First-principles data

## Ti2CoPt in P2/m
DFT (r2SCAN) results
ΔE_hull: 69 meV per atom
cohesive energy: 5.58 eV/atom
DOS at the Fermi level: 0.60 per eV per atom
bare Sommerfeld coefficient: 5.68 mJ/(mol K²)
theoretical density: 10.05 g/cm3
formation energy E_f calculated with spin–orbit coupling (SOC): -0.634 eV/atom

## Zr₂TiNi₂Pd₂As₄ in Pm, #6
DFT (r2SCAN) results
ΔE_hull: 26 meV per atom
cohesive energy: 4.94 eV/atom
DOS at the Fermi level: 0.12 per eV per atom
bare Sommerfeld coefficient: 3.2 mJ/(mol K²)
theoretical density: 7.78 g/cm3

## CuZnS₂ (copper zinc sulfide) in R3m, #160
DFT (r2SCAN) results
ΔE_hull: 47 meV per atom
cohesive energy: 3.41 eV/atom
DOS at the Fermi level: 0.46 per eV per atom
bare Sommerfeld coefficient: 4.36 mJ/(mol K²)
theoretical density: 4.36 g/cm3

## Ba6AuAs2 in C2/m
r2SCAN+rVV10 results
ΔE_hull: 69 meV per atom
cohesive energy: 3.46 eV/atom
DOS at the Fermi level: 0.39 per eV per atom
bare Sommerfeld coefficient: 8.37 mJ/(mol K²)
theoretical density: 4.37 g/cm3
formation energy E_f calculated with spin–orbit coupling (SOC): -0.870 eV/atom

## Nb₉W intermetallic in P2₁/m, #11
DFT (r2SCAN) results
ΔE_hull: 7 meV per atom
cohesive energy: 6.59 eV/atom
DOS at the Fermi level: 1.26 per eV per atom
bare Sommerfeld coefficient: 29.6 mJ/(mol K²)
theoretical density: 9.53 g/cm3
formation energy E_f calculated with spin–orbit coupling (SOC): -0.001 eV/atom

## V₅Ge₂B in I4/mcm, #140
DFT (r2SCAN) results
ΔE_hull: 49 meV per atom
cohesive energy: 5.16 eV/atom
DOS at the Fermi level: 0.54 per eV per atom
bare Sommerfeld coefficient: 10.24 mJ/(mol K²)
theoretical density: 6.88 g/cm3

## Mg₂InTi₃S₈ (magnesium indium titanium sulfide) in R3̄m, #166
DFT (r2SCAN) results
ΔE_hull: 70 meV per atom
cohesive energy: 4.54 eV/atom
DOS at the Fermi level: 0.13 per eV per atom
bare Sommerfeld coefficient: 4.2 mJ/(mol K²)
theoretical density: 3.24 g/cm3

## TiSnBi intermetallic in Fddd, #70
DFT (r2SCAN) results
ΔE_hull: 43 meV per atom
cohesive energy: 3.61 eV/atom
DOS at the Fermi level: 0.46 per eV per atom
bare Sommerfeld coefficient: 3.27 mJ/(mol K²)
theoretical density: 8.98 g/cm3
formation energy E_f calculated with spin–orbit coupling (SOC): -0.174 eV/atom

## Sc₅HfCo₆ intermetallic in Cmmm, #65
DFT (r2SCAN) results
ΔE_hull: 1 meV per atom
cohesive energy: 4.90 eV/atom
DOS at the Fermi level: 0.36 per eV per atom
bare Sommerfeld coefficient: 10.1 mJ/(mol K²)
theoretical density: 6.76 g/cm3
formation energy E_f calculated with spin–orbit coupling (SOC): -0.329 eV/atom

## MgAg₂Zn₃ intermetallic in Fmmm, #69
DFT (r2SCAN) results
ΔE_hull: 95 meV per atom
cohesive energy: 2.00 eV/atom
DOS at the Fermi level: 0.21 per eV per atom
bare Sommerfeld coefficient: 2.94 mJ/(mol K²)
theoretical density: 7.54 g/cm3

## Mg₂Pt₃Ge (magnesium platinum germanide) in P6₃/mmc, #194
DFT (r2SCAN) results
ΔE_hull: 36 meV per atom
cohesive energy: 4.80 eV/atom
DOS at the Fermi level: 0.31 per eV per atom
bare Sommerfeld coefficient: 4.32 mJ/(mol K²)
theoretical density: 11.83 g/cm3
formation energy E_f calculated with spin–orbit coupling (SOC): -0.713 eV/atom

## Ni₂MnIn intermetallic in I4/mmm, #139
DFT (r2SCAN) results
ΔE_hull: 44 meV per atom
cohesive energy: 3.95 eV/atom
DOS at the Fermi level: 0.41 per eV per atom
bare Sommerfeld coefficient: 3.84 mJ/(mol K²)
theoretical density: 8.70 g/cm3

## Sr₆Ge₅N₂ in Pmmn, #59
DFT (r2SCAN) results
ΔE_hull: 0.0 meV per atom
cohesive energy: 3.83 eV/atom
DOS at the Fermi level: 0.11 per eV per atom
bare Sommerfeld coefficient: 3.5 mJ/(mol K²)
theoretical density: 4.62 g/cm3

## Sr3Cu4Sb4 in Immm
DFT (r2SCAN) results
ΔE_hull: 67 meV per atom
cohesive energy: 3.45 eV/atom
DOS at the Fermi level: 0.14 per eV per atom
bare Sommerfeld coefficient: 3.7 mJ/(mol K²)
theoretical density: 6.51 g/cm3
formation energy E_f calculated with spin–orbit coupling (SOC): -0.617 eV/atom

## Ba₃Mg₃Ag₂ intermetallic in Pnma, #62
DFT (r2SCAN) results
ΔE_hull: 53 meV per atom
cohesive energy: 2.25 eV/atom
DOS at the Fermi level: 0.62 per eV per atom
bare Sommerfeld coefficient: 11.60 mJ/(mol K²)
theoretical density: 4.26 g/cm3

## LaFe₂Ga intermetallic in Pmma, #51
DFT (r2SCAN) results
ΔE_hull: 92 meV per atom
cohesive energy: 4.28 eV/atom
DOS at the Fermi level: 0.58 per eV per atom
bare Sommerfeld coefficient: 5.44 mJ/(mol K²)
theoretical density: 7.06 g/cm3

## TaCo4Zn in F-43m
DFT (r2SCAN) results
ΔE_hull: 105 meV per atom
cohesive energy: 4.76 eV/atom
DOS at the Fermi level: 1.04 per eV per atom
bare Sommerfeld coefficient: 14.70 mJ/(mol K²)
theoretical density: 10.89 g/cm3
formation energy E_f calculated with spin–orbit coupling (SOC): -0.040 eV/atom

## Mg2Pt3Si5 in Cmc21
DFT (r2SCAN) results
ΔE_hull: 112 meV per atom
cohesive energy: 4.89 eV/atom
DOS at the Fermi level: 0.23 per eV per atom
bare Sommerfeld coefficient: 5.3 mJ/(mol K²)
theoretical density: 8.19 g/cm3
formation energy E_f calculated with spin–orbit coupling (SOC): -0.507 eV/atom

## NiPtGeO₆ in P3̄1c, #163
r2SCAN+U results
ΔE_hull: 113 meV per atom
DOS at the Fermi level: 0.27 per eV per atom
bare Sommerfeld coefficient: 5.76 mJ/(mol K²)
theoretical density: 7.60 g/cm3
formation energy E_f calculated with spin–orbit coupling (SOC): -1.077 eV/atom

## RhPtAgIn in F-43m
DFT (r2SCAN) results
ΔE_hull: 72 meV per atom
cohesive energy: 4.35 eV/atom
DOS at the Fermi level: 0.20 per eV per atom
bare Sommerfeld coefficient: 1.88 mJ/(mol K²)
theoretical density: 13.25 g/cm3
formation energy E_f calculated with spin–orbit coupling (SOC): -0.240 eV/atom

## Ag₄SeS in Imma, #74
DFT (r2SCAN) results
ΔE_hull: 48 meV per atom
cohesive energy: 2.91 eV/atom
DOS at the Fermi level: 0.02 per eV per atom
bare Sommerfeld coefficient: 0.30 mJ/(mol K²)
theoretical density: 7.24 g/cm3
expt.: Ag4SeS (aguilarite, P21/c): density 7.59 g/cm³

## Zr₂Rh₄In₃ intermetallic in C2/m, #12
DFT (r2SCAN) results
ΔE_hull: 84 meV per atom
cohesive energy: 5.17 eV/atom
DOS at the Fermi level: 0.30 per eV per atom
bare Sommerfeld coefficient: 6.48 mJ/(mol K²)
theoretical density: 9.88 g/cm3

## PtCu₃Au₂ intermetallic in Cmmm, #65
DFT (r2SCAN) results
ΔE_hull: 0.0 meV per atom
cohesive energy: 4.15 eV/atom
DOS at the Fermi level: 0.28 per eV per atom
bare Sommerfeld coefficient: 3.96 mJ/(mol K²)
theoretical density: 15.28 g/cm3
formation energy E_f calculated with spin–orbit coupling (SOC): -0.117 eV/atom

## MnNi₉Ge₂ (manganese nickel germanide) in P4/mmm, #123
DFT (r2SCAN) results
ΔE_hull: 14 meV per atom
cohesive energy: 4.62 eV/atom
DOS at the Fermi level: 0.63 per eV per atom
bare Sommerfeld coefficient: 17.9 mJ/(mol K²)
theoretical density: 9.08 g/cm3

## MgNiAl₉ intermetallic in P6₃/mmc, #194
DFT (r2SCAN) results
ΔE_hull: 48 meV per atom
cohesive energy: 3.62 eV/atom
DOS at the Fermi level: 0.30 per eV per atom
bare Sommerfeld coefficient: 7.8 mJ/(mol K²)
theoretical density: 2.87 g/cm3

## Ca₃Pd₂Pt intermetallic in P4/mmm, #123
DFT (r2SCAN) results
ΔE_hull: 26 meV per atom
cohesive energy: 4.11 eV/atom
DOS at the Fermi level: 0.27 per eV per atom
bare Sommerfeld coefficient: 3.84 mJ/(mol K²)
theoretical density: 6.87 g/cm3
formation energy E_f calculated with spin–orbit coupling (SOC): -0.728 eV/atom

## MgGaSn intermetallic in I4mm, #107
DFT (r2SCAN) results
ΔE_hull: 182 meV per atom
cohesive energy: 2.56 eV/atom
DOS at the Fermi level: 0.41 per eV per atom
bare Sommerfeld coefficient: 2.91 mJ/(mol K²)
theoretical density: 5.42 g/cm3
formation energy E_f calculated with spin–orbit coupling (SOC): 0.041 eV/atom

## La₁₂CuIn₃ intermetallic in P4/mmm, #123
DFT (r2SCAN) results
ΔE_hull: 63 meV per atom
cohesive energy: 3.89 eV/atom
DOS at the Fermi level: 1.16 per eV per atom
bare Sommerfeld coefficient: 44.0 mJ/(mol K²)
theoretical density: 6.75 g/cm3

## Ag₂InSe₃ (silver indium selenide) in Cc, #9
r2SCAN+rVV10 results
ΔE_hull: 72 meV per atom
cohesive energy: 3.14 eV/atom
DOS at the Fermi level: 0.52 per eV per atom
bare Sommerfeld coefficient: 7.38 mJ/(mol K²)
theoretical density: 5.86 g/cm3

## Y₆CSe₂S₃ in C2/m, #12
DFT (r2SCAN) results
ΔE_hull: 28 meV per atom
cohesive energy: 5.81 eV/atom
DOS at the Fermi level: 0.24 per eV per atom
bare Sommerfeld coefficient: 6.6 mJ/(mol K²)
theoretical density: 5.13 g/cm3

## Sc8Zr in Fmm2
DFT (r2SCAN) results
ΔE_hull: 69 meV per atom
cohesive energy: 4.15 eV/atom
DOS at the Fermi level: 0.94 per eV per atom
bare Sommerfeld coefficient: 19.98 mJ/(mol K²)
theoretical density: 3.36 g/cm3

## Ba₄PaN₄ (barium protactinium nitride) in C2/m, #12
r2SCAN+rVV10 results
ΔE_hull: 0.0 meV per atom
cohesive energy: 5.00 eV/atom
DOS at the Fermi level: 0.16 per eV per atom
bare Sommerfeld coefficient: 3.33 mJ/(mol K²)
theoretical density: 6.03 g/cm3
formation energy E_f calculated with spin–orbit coupling (SOC): -1.128 eV/atom